formula & space group & functional & result \\
\hline
La$_{3}$Zr$_{2}$TaN$_{6}$ & No. 12 & DFT-r2SCAN & elastic constant C$_{46}$ 12.4 GPa \\
SrCu$_{2}$O$_{3}$ & No. 65 & DFT-r2SCAN & elastic constant C$_{44}$ 18.4 GPa; elastic constant C$_{55}$ 33.0 GPa; elastic constant C$_{66}$ 105 GPa \\
Na$_{3}$B$_{3}$O$_{4}$(OH)$_{4}$ & No. 9 & DFT-r2SCAN & elastic constant C$_{11}$ 97.7 GPa; elastic constant C$_{12}$ 35.1 GPa; elastic constant C$_{13}$ 30.0 GPa; elastic constant C$_{22}$ 94.1 GPa; elastic constant C$_{23}$ 42.1 GPa; elastic constant C$_{33}$ 51.5 GPa \\
Ni$_{21}$B$_{6}$Sb$_{2}$ & No. 225 & DFT-r2SCAN & elastic constant C$_{11}$ 325 GPa; elastic constant C$_{12}$ 187 GPa; elastic constant C$_{44}$ 86.4 GPa \\
KLiTe & No. 129 & r2SCAN+rVV10 & elastic constant C$_{11}$ 44.6 GPa; elastic constant C$_{12}$ 8.9 GPa; elastic constant C$_{13}$ 15.1 GPa; elastic constant C$_{33}$ 34.3 GPa; elastic constant C$_{44}$ 10.5 GPa; elastic constant C$_{66}$ 19.5 GPa \\
Ba6RhAgAu2 & R3 & DFT-r2SCAN & elastic constant C$_{15}$ 1.8 GPa \\
Ba$_{2}$Zn$_{2}$ClF$_{7}$ & No. 11 & DFT-r2SCAN & elastic constant C$_{11}$ 91.0 GPa; elastic constant C$_{12}$ 43.8 GPa; elastic constant C$_{13}$ 39.6 GPa; elastic constant C$_{22}$ 123 GPa; elastic constant C$_{23}$ 53.2 GPa; elastic constant C$_{33}$ 109 GPa \\
C$_{10}$H$_{16}$O$_{4}$ & No. 2 & r2SCAN+rVV10 & elastic constant C$_{24}$ 2.9 GPa; elastic constant C$_{25}$ -0.5 GPa; elastic constant C$_{26}$ 0.3 GPa; elastic constant C$_{34}$ 3.2 GPa; elastic constant C$_{35}$ -1.4 GPa; elastic constant C$_{36}$ -0.8 GPa \\
NaAgV2O4F4 & P2/c & DFT-r2SCAN & elastic constant C$_{46}$ 7.9 GPa \\
Pt$_{5}$In & No. 65 & DFT-r2SCAN & elastic constant C$_{11}$ 286 GPa; elastic constant C$_{12}$ 197 GPa; elastic constant C$_{13}$ 211 GPa; elastic constant C$_{22}$ 294 GPa; elastic constant C$_{23}$ 212 GPa; elastic constant C$_{33}$ 291 GPa \\
Zn(IO$_{3}$)$_{2}$·2H$_{2}$O & No. 2 & r2SCAN+rVV10 & elastic constant C$_{44}$ 30.9 GPa; elastic constant C$_{55}$ 32.2 GPa; elastic constant C$_{66}$ 17.1 GPa; elastic constant C$_{14}$ -0.4 GPa; elastic constant C$_{15}$ 0.2 GPa; elastic constant C$_{16}$ -2.0 GPa \\
ZrIr$_{6}$Al$_{5}$ & No. 65 & DFT-r2SCAN & elastic constant C$_{11}$ 376 GPa; elastic constant C$_{12}$ 160 GPa; elastic constant C$_{13}$ 194 GPa; elastic constant C$_{22}$ 380 GPa; elastic constant C$_{23}$ 190 GPa; elastic constant C$_{33}$ 307 GPa \\
ScO2 & C2/m & DFT-r2SCAN & elastic constant C$_{11}$ 362 GPa; elastic constant C$_{12}$ 139 GPa; elastic constant C$_{13}$ 138 GPa; elastic constant C$_{22}$ 270 GPa; elastic constant C$_{23}$ 137 GPa; elastic constant C$_{33}$ 277 GPa \\
Zr$_{2}$NiPt & No. 11 & DFT-r2SCAN & elastic constant C$_{46}$ 1.1 GPa \\
SrAl$_{4}$Te$_{7}$ & No. 31 & r2SCAN+rVV10 & elastic constant C$_{44}$ 7.9 GPa; elastic constant C$_{55}$ 6.2 GPa; elastic constant C$_{66}$ 3.8 GPa \\
C12H28Cs2MgN12O22 & P-1 & r2SCAN+rVV10 & elastic constant C$_{24}$ 9.2 GPa; elastic constant C$_{25}$ -8.1 GPa; elastic constant C$_{26}$ 2.0 GPa; elastic constant C$_{34}$ 1.7 GPa; elastic constant C$_{35}$ -16.1 GPa; elastic constant C$_{36}$ -1.2 GPa \\
Y$_{2}$SbTe & No. 166 & r2SCAN+rVV10 & elastic constant C$_{11}$ 116 GPa; elastic constant C$_{12}$ 33.8 GPa; elastic constant C$_{13}$ 49.2 GPa; elastic constant C$_{33}$ 95.5 GPa; elastic constant C$_{44}$ 56.7 GPa; elastic constant C$_{14}$ 22.8 GPa \\